Computed values

With DFT (LDA), we obtain for MnAu4CuGa2 (P4/mmm) (remark: not the ground state) a net moment per formula unit of 3.74 μB.
Calculations on SrMn3HfN5 (Cmcm) with DFT-HSE06 yield a net moment per formula unit of 0.00 μB.
With DFT-r2SCAN, we obtain for CaFeO4 (P2/c) a net moment per formula unit of 0.00 μB.
With r²SCAN+rVV10, we obtain for RbTl4Cl5 (C2/m) a net moment per formula unit of 0.00 μB.